We ran r²SCAN on tetragonal intermetallic Ba2Au5Ga(1 0 0) in I4mm (film 16.3 angstroms in thickness) (remark: doubtful) and found that its density of states N(E) averaged over approximately EF ± 0.2 eV is 0.326 states/eV per atom.
When a (1 0 0) slab of tetragonal strontium nickel phosphide (SrNi2P2) in I4/mmm (film 3.9 angstroms in thickness) is calculated with GGA-PBEsol, the density of states N(E) averaged over approximately EF ± 0.2 eV is 0.545 states/eV per atom.
We ran BEEF-vdW on the (100) surface of ScAlGe in P4/nmm (15.4 Å film) and found that its density of states N(E) averaged over approximately EF ± 0.2 eV is 0.575 states/eV per atom.
We ran HSE on tetragonal vanadium molybdenum silicide (V2MoSi2) in P4/mbm and found that its density of states N(E) averaged over approximately EF ± 0.2 eV is 0.496 states/eV per atom.
We ran MS0 on MgZr2Rh in P4mm (at 3 GPa) and found that its density of states N(E) averaged over approximately EF ± 0.2 eV is 0.477 states/eV per atom and its mean Fermi speed is 4.049 10⁵ m/s.
When rhombohedral Ge2 Si1 Sn1 in R3m (-3% biaxial strain parallel to (0001)) is calculated with GAM, the density of states N(E) averaged over approximately EF ± 0.2 eV is 0.060 states/eV per atom, the E_strain is 21.32 meV/atom and the mean biaxial stress (tension positive) is -4.276 GPa.
We ran r²SCAN on hexagonal B1 C1 Ta2 in P-6m2 and found that its density of states N(E) averaged over approximately EF ± 0.2 eV is 0.258 states/eV per atom, its mean Fermi speed is 6.095 10⁵ m/s, its free-carrier plasma energy averaged over all directions is 4.482 eV, its ab-plane unscreened plasma frequency is 3.185 eV, its Drude plasma energy ħω_p along the c axis is 6.322 eV and its direction-averaged ρλ is 17.69 10⁻¹⁶ Ω m².
When rhombohedral sodium germanide (Na5Ge2) in R-3m is calculated with r²SCAN, the density of states N(E) averaged over approximately EF ± 0.2 eV is 0.260 states/eV per atom.
When cubic intermetallic Li2PbSn in F-43m is calculated with HSE, the density of states N(E) averaged over approximately EF ± 0.2 eV is 0.298 states/eV per atom and the mean Fermi speed is 6.859 10⁵ m/s.
When monoclinic As1 Sn1 Te3 in P2_1/m is calculated with r2SCAN-L, the density of states N(E) averaged over approximately EF ± 0.2 eV is 0.436 states/eV per atom.
We ran BEEF-vdW on a (001) film of Ag2In (about 12 Å thick ({0001} on the underlying hexagonal axes), with Sn for the outermost In) and found that its density of states N(E) averaged over approximately EF ± 0.2 eV is 0.327 states/eV per atom.
When orthorhombic Al2 C2 Ta1 Ti3 in Pmm2 is calculated with r²SCAN, the density of states N(E) averaged over approximately EF ± 0.2 eV is 0.691 states/eV per atom.